Simulation summary

According to r2SCAN, monoclinic Hf₄Mn₃Co₂Ga₃ (C2/m) has a lead of the lowest order, collinear or not, over parallel spins of 52 meV per magnetic atom.